Task: estimate the r2SCAN+rVV10 shifted to the HSE06 gap result for orthorhombic barium tartrate (C4H4BaO6) [P212121].
Answer: refractive index in the long-wavelength limit 1.66, ε∞ 2.75, n(589 nm) 1.67, long-wavelength Δn 0.063, birefringence (λ = 589 nm) 0.067 and Abbe number (νd) 62